Computed values

At the r²SCAN level, Cu4Zn5Ga [No. 12] shows an energy above hull of 68 meV/atom, a cohesive energy of 2.63 eV/atom, a states at Fermi level of 0.27 per eV per atom, an unenhanced Sommerfeld coefficient of 6.3 mJ/(mol K²) and a density of 7.88 g/cm³.
At the r2SCAN+rVV10 level, CdH4 [No. 1] shows an energy above hull of 77 meV/atom, a cohesive energy of 2.06 eV/atom, a states at Fermi level of 0.08 per eV per atom, an unenhanced Sommerfeld coefficient of 0.90 mJ/(mol K²) and a density of 2.97 g/cm³.